Computed values

As measured, ZrZn2 (Fd-3m) has a Sommerfeld coefficient of 38.1 mJ/(mol K²) (MgCu2 type, low-temperature heat capacity) and a density of 7.16 g/cm³ (cubic). With DFT-r2SCAN, we obtain for MgCu2-type ZrZn2 a hull distance of 0.0 meV atom⁻¹, a cohesive energy (E_coh) of 3.25 eV/atom, a total DOS at the Fermi energy of 0.44 per eV per atom, a γ_bare of 3.09 mJ/(mol K²) and a density ρ of 7.41 g cm⁻³.

With PET-OMAD-S (machine-learned potential), we obtain for tetragonal ordered Ba0.25Sr0.75S (space group P4/mmm) a lowest zone-centre optic mode frequency (negative when imaginary) of 50.56 cm-1, a directionally averaged linear coefficient of thermal expansion (CTE) at 300 K of 15.23 ppm/K, a linear thermal expansion coefficient perpendicular to the c axis at 300 K of 15.11 ppm/K, an α_c at 300 K of 15.49 ppm/K, a thermodynamic Grüneisen parameter γ_th at 300 K of 1.582 and a heat capacity at 300 K under constant pressure of 48.64 J/(mol K).

With DFT-r2SCAN, we obtain for La4Pd3Al (space group Pmm2) a hull distance of 46 meV atom⁻¹, a cohesive energy (E_coh) of 4.66 eV/atom, a total DOS at the Fermi energy of 0.77 per eV per atom, a γ_bare of 14.48 mJ/(mol K²) and a density ρ of 7.04 g cm⁻³.

With r2SCAN+rVV10, we obtain for monoclinic CaSc2Te4 (space group P2/m) a C_v(50 K) of 71.4 J/(mol K), a C_v(100 K) of 128.1 J/(mol K), a C_v(200 K) of 160.3 J/(mol K), a C_v(298 K) of 168.0 J/(mol K), a C_v(600 K) of 172.9 J/(mol K) and a C_v(1000 K) of 174.3 J/(mol K).

Calculations on Zr2CoSb (space group P21/m) with DFT-r2SCAN yield a hull distance of 81 meV atom⁻¹, a cohesive energy (E_coh) of 5.23 eV/atom, a total DOS at the Fermi energy of 0.59 per eV per atom, a γ_bare of 5.60 mJ/(mol K²), a density ρ of 7.55 g cm⁻³ and a formation enthalpy with spin-orbit coupling of -0.569 eV/atom.

Calculations on hexagonal dinickel germanide (Ni2Ge) (space group P-62m) with DFT-r2SCAN yield a hull distance of 6 meV atom⁻¹, a cohesive energy (E_coh) of 4.65 eV/atom, a total DOS at the Fermi energy of 0.32 per eV per atom, a γ_bare of 2.25 mJ/(mol K²) and a density ρ of 9.00 g cm⁻³.

With r2SCAN+rVV10, we obtain for monoclinic In2Se5 (space group Cc) a vibrational contribution to the entropy at 50 K of 57.4 J/(mol K), a vibrational contribution to the entropy at 100 K of 128.1 J/(mol K), a vibrational contribution to the entropy at 200 K of 228.9 J/(mol K), a vibrational contribution to the entropy at 298 K of 294.7 J/(mol K), a vibrational contribution to the entropy at 600 K of 413.7 J/(mol K) and a vibrational contribution to the entropy at 1000 K of 502.6 J/(mol K).

Calculations on monoclinic CaMn2P2 (space group P21/m) with PBEsol+DMFT yield a Sommerfeld constant of 43.825 mJ/(mol K²).